First-principles data

Crystal & Space group & Functional & Result \\
\hline
IrAsTe & P2$_1$3 & r2SCAN meta-GGA & unit cell volume 238.8 Å³; number of formula units Z 4 \\
TiZr5N6 & P4/mmm & r2SCAN meta-GGA & cell volume V 140.4 Å³; number of formula units Z 1 \\
MgBeH$_4$ & Pnma & r2SCAN meta-GGA & conventional cell volume 218.6 Å³; number of atoms in the cell 24 \\
Co$_6$ZrSi$_4$ & P-6m2 & PET-OMat-S (machine-learned potential) & cell volume 131.5 Å³; number of atoms in the cell 11 \\
SrSn & Cmcm & AM05 & conventional cell volume 271.9 Å³; number of formula units Z 4; volume per atom 33.99 Å³ \\
Ag$_2$Th$_2$N$_2$TeSe & P4mm & r2SCAN meta-GGA & volume of the conventional unit cell 168.6 Å³; number of formula units Z 1 \\
Si2C3 & R-3m & rVV10 & cell volume V (hexagonal axes, Z = 6) 306.9 Å³; volume per atom 10.23 Å³ \\
AlB2-type molybdenum diboride & - & AM05 & unit-cell volume 25.76 Å³; number of formula units Z 1 \\
MoRu$_3$Al$_2$ & P4/mmm & r2SCAN meta-GGA & volume of the unit cell 82.53 Å³; number of atoms in the cell 6 \\
ordered ZnGa$_{0.5}$Al$_{1.5}$O$_4$ & R-3m & DFT (PBEsol) & conventional cell volume (hexagonal axes, 42 atoms) 407.6 Å³; volume per atom 9.704 Å³ \\
NaMn$_2$F$_6$ & P1 & r²SCAN+U & unit cell volume 120.7 Å³; number of formula units Z 1; volume per atom 13.41 Å³ \\
Cu$_3$SbS$_4$ & P-43m & r2SCAN meta-GGA & volume of the unit cell 155.2 Å³; number of atoms in the cell 8 \\
BaTiSi3O9 & P-6c2 & revPBE+D3 & cell volume 379.4 Å³; number of formula units Z 2 \\
HfIn$_2$ & P4/mmm & r²SCAN+D3(BJ) & volume of the unit cell (Z = 1) 69.13 Å³; volume per atom 23.04 Å³ \\
MgCd$_2$STe$_2$ & Immm & PET-OMat-S (machine-learned potential) & unit cell volume (12 atoms) 307.6 Å³ \\
BaPbTi$_2$O$_6$ & I4mm & DFT (PBEsol) & cell volume (Z = 2) 253.8 Å³; volume per atom 12.69 Å³ \\